Computed values

| compound | symmetry | functional | result |
|---|---|---|---|
| Sc2BiGdO6 | Pmn21 | DFT-r2SCAN | unit-cell volume 256.2 Å³; number of atoms in the cell 20 |
| WAlC2 | P3m1 | DFT-PBEsol | unit cell volume 50.03 Å³; number of atoms in the cell 4; volume per atom 12.51 Å³ |